{"compound": "Pd3TeS2", "space_group": "R32", "method": "DFT (LDA)", "remark": "doubtful: it includes the strain energy of another functional's geometry", "alloy formation enthalpy from the P63/mmc parent compounds PdTe and PdS [meV/atom]": 45.29}